Calculated properties

crystal	space group	system	theory	result	experimental value
HfMoO<sub>7</sub>Te	Cm, #8	non-spin-polarized	DFT (r2SCAN)	V/N 18.3 Å3/atom	-
ordered Ta<sub>0.5</sub>Nb<sub>0.5</sub>Al<sub>3</sub>	Cmmm, #65	-	DFT-PBE	polycrystalline transverse sound velocity 4.300 km s⁻¹; Debye temperature (elastic) 560.3 K	-
Na4MgGe2Se6	C2	-	DFT (r2SCAN)	formation energy -1.05 eV atom⁻¹	-
Ag<sub>3</sub>Cl<sub>4</sub>Cs<sub>5</sub>	P-3m1, #164	-	r2SCAN, from the optical spectrum	conduction-electron plasma energy 2.90 eV	-
Ba<sub>2</sub>LuO<sub>6</sub>U	Fm-3m, #225	-	DFT (r2SCAN)	computed direct gap E<sub>g</sub>^dir 2.01 eV	-
CoMnNiPt	Pmmm, #47	-	SevenNet-l3i5 (machine-learned potential)	formation energy -0.14 eV atom⁻¹	-
C<sub>4</sub>InK	P6/mmm, #191	-	r2SCAN+rVV10, from the optical spectrum	conduction-electron plasma energy 3.10 eV	-
Ir	-	-	DFT (r2SCAN)	intrinsic resistivity at 300 K 4.7 μΩ cm	resistivity = 5.1 μΩ cm (295 K, residual resistivity subtracted)